## MoAlO2 (molybdenum aluminum oxide) (space group R-3m, no. 166), at 8 GPa
PBEsol+DMFT results
max. long-lived d moment (PM state): 0.093 μ_B
maximum instantaneous local moment of a d shell: 1.612 μ_B
quasiparticle mass enhancement 1/Z: 1.116

## ordered Sc0.375In0.375Al0.125Ga0.125N (space group P2/m, no. 10)
r2SCAN+D3(BJ) results
static dielectric constant ε0: 53.0